## TaMnRuGa [F-43m, cubic]
r2SCAN results
free-carrier plasma frequency: 3.01 eV
square root of the mean-square Fermi velocity: 3.24 ×10⁵ m/s
ρλ: 18.3 ×10⁻¹⁶ Ω m²

## LaPd2ZnGa [I-4m2, tetragonal]
r2SCAN results
free-carrier plasma frequency: 5.43 eV
square root of the mean-square Fermi velocity: 6.38 ×10⁵ m/s
ρλ: 11.0 ×10⁻¹⁶ Ω m²
ωp,min: 3.79 eV
Drude plasma energy (maximum over directions): 6.08 eV
product of resistivity and electron mean free path along the most favourable axis: 8.81 ×10⁻¹⁶ Ω m²

## Rh3Ga2Al [P4/mmm, tetragonal]
r2SCAN results
free-carrier plasma frequency: 4.75 eV
square root of the mean-square Fermi velocity: 6.50 ×10⁵ m/s
ρλ: 16.5 ×10⁻¹⁶ Ω m²
ωp,min: 4.61 eV
Drude plasma energy (maximum over directions): 4.82 eV
product of resistivity and electron mean free path along the most favourable axis: 16.2 ×10⁻¹⁶ Ω m²

## BaPtGa [P213, cubic]
r2SCAN results
free-carrier plasma frequency: 3.18 eV
square root of the mean-square Fermi velocity: 4.23 ×10⁵ m/s
ρλ: 23.0 ×10⁻¹⁶ Ω m²

## Ca2RhTiO6 [P21/c]
r2SCAN results
free-carrier plasma frequency: 1.49 eV
square root of the mean-square Fermi velocity: 1.54 ×10⁵ m/s
ρλ: 36.4 ×10⁻¹⁶ Ω m²
ωp,min: 1.37 eV
Drude plasma energy (maximum over directions): 1.58 eV
product of resistivity and electron mean free path along the most favourable axis: 33.7 ×10⁻¹⁶ Ω m²

## Ba2AgAl [P21/m, monoclinic]
r2SCAN results
free-carrier plasma frequency: 1.42 eV
square root of the mean-square Fermi velocity: 2.52 ×10⁵ m/s
ρλ: 68.3 ×10⁻¹⁶ Ω m²
ωp,min: 0.86 eV
Drude plasma energy (maximum over directions): 1.98 eV
product of resistivity and electron mean free path along the most favourable axis: 40.2 ×10⁻¹⁶ Ω m²

## Pd2Pt9In [P4/mmm, tetragonal]
r2SCAN results
free-carrier plasma frequency: 4.84 eV
square root of the mean-square Fermi velocity: 3.24 ×10⁵ m/s
ρλ: 8.08 ×10⁻¹⁶ Ω m²
ωp,min: 3.72 eV
Drude plasma energy (maximum over directions): 5.31 eV
product of resistivity and electron mean free path along the most favourable axis: 6.99 ×10⁻¹⁶ Ω m²

## V3Ge [P4/mmm, tetragonal]
r2SCAN results
free-carrier plasma frequency: 3.22 eV
square root of the mean-square Fermi velocity: 2.29 ×10⁵ m/s
ρλ: 12.6 ×10⁻¹⁶ Ω m²
ωp,min: 3.20 eV
Drude plasma energy (maximum over directions): 3.26 eV
product of resistivity and electron mean free path along the most favourable axis: 12.6 ×10⁻¹⁶ Ω m²

## Ba3FeRu2O9 [P63mc, hexagonal]
r2SCAN+U results
free-carrier plasma frequency: 1.74 eV
square root of the mean-square Fermi velocity: 3.14 ×10⁵ m/s
ρλ: 51.5 ×10⁻¹⁶ Ω m²
ωp,min: 0.05 eV
Drude plasma energy (maximum over directions): 2.13 eV
product of resistivity and electron mean free path along the most favourable axis: 34.4 ×10⁻¹⁶ Ω m²

## VW7 [R-3m, rhombohedral]
r2SCAN results
free-carrier plasma frequency: 6.42 eV
square root of the mean-square Fermi velocity: 8.31 ×10⁵ m/s
ρλ: 10.9 ×10⁻¹⁶ Ω m²
ωp,min: 6.39 eV
Drude plasma energy (maximum over directions): 6.48 eV
product of resistivity and electron mean free path along the most favourable axis: 10.7 ×10⁻¹⁶ Ω m²

## MgRh2Ga5 [Immm]
r2SCAN results
free-carrier plasma frequency: 4.38 eV
square root of the mean-square Fermi velocity: 5.99 ×10⁵ m/s
ρλ: 17.8 ×10⁻¹⁶ Ω m²
ωp,min: 4.01 eV
Drude plasma energy (maximum over directions): 4.98 eV
product of resistivity and electron mean free path along the most favourable axis: 15.8 ×10⁻¹⁶ Ω m²

## Ta2V3Cr [R-3m, rhombohedral]
r2SCAN results
free-carrier plasma frequency: 3.25 eV
square root of the mean-square Fermi velocity: 3.93 ×10⁵ m/s
ρλ: 20.7 ×10⁻¹⁶ Ω m²
ωp,min: 3.15 eV
Drude plasma energy (maximum over directions): 3.45 eV
product of resistivity and electron mean free path along the most favourable axis: 18.5 ×10⁻¹⁶ Ω m²